DFT results

crystal	space group	theory	result
C10H14N2O3	P-1	r2SCAN+rVV10	unit cell volume (58 atoms) 486.0 Å³; volume per atom 8.380 Å³
rhombohedral silver antimony telluride	#166	r2SCAN+rVV10	unit cell volume (hexagonal axes, 12 atoms) 333.6 Å³; volume per atom 27.80 Å³
orthorhombic AlB₃N₂Sb₂	#25	r2SCAN+rVV10	unit cell volume 132.7 Å³; number of formula units Z 1
orthorhombic In₄NP₂As	#25	PET-OMAD-S (machine-learned potential)	unit cell volume (8 atoms) 185.0 Å³